Simulation summary

With DFT (PBE), we obtain for ErCo2B2 (C2/c) a unit cell volume of 233.4 Å³ and a number of formula units Z of 4.
Calculations on TbAgTe2 (P-421m) with PET-OMat-S (machine-learned potential) (remark: not the ground state) yield a volume of the unit cell of 240.5 Å³ and a number of formula units Z of 2.
Calculations on NaBiS2 (R-3m) with SevenNet-l3i5 (machine-learned potential) yield a volume of the unit cell (hexagonal axes, Z = 3) of 293.0 Å³.
With DFT (LDA), we obtain for VTaO4 (Cmmm) a cell volume of 126.7 Å³, a number of formula units Z of 2 and a volume per atom of 10.56 Å³.
With MACE-MPA-0 (machine-learned potential), we obtain for LiMnF3 (Pccn) a conventional cell volume (Z = 8) of 494.5 Å³.
Calculations on SnAs2O7 (P63/m) with DFT (PBEsol) yield a unit cell volume (Z = 2) of 310.8 Å³.
With vdW-DF3-opt2, we obtain for NaNO2 (Imm2) a volume of the unit cell of 104.3 Å³ and a number of formula units Z of 2.
Calculations on Zn4SeS3 (P-43m) with rSCAN yield a unit-cell volume of 161.5 Å³ and a number of atoms in the cell of 8.
With DFT (r2SCAN), we obtain for Cu4AuGa (Pmmn) a volume of the unit cell of 156.2 Å³, a number of atoms in the cell of 12 and a volume per atom of 13.02 Å³.
Calculations on Hf3Fe2Ni (P4/mmm) with OFR2 yield a cell volume V (6 atoms) of 90.48 Å³ and a volume per atom of 15.08 Å³.
Calculations on Pd2CuGa (P4/mmm) with DFT (PBEsol) yield a unit cell volume of 54.10 Å³, a number of formula units Z of 1 and a volume per atom of 13.53 Å³.
Calculations on K3RbSeS4 (R3m) with DFT (PBE) yield a unit cell volume (hexagonal axes, 27 atoms) of 876.4 Å³.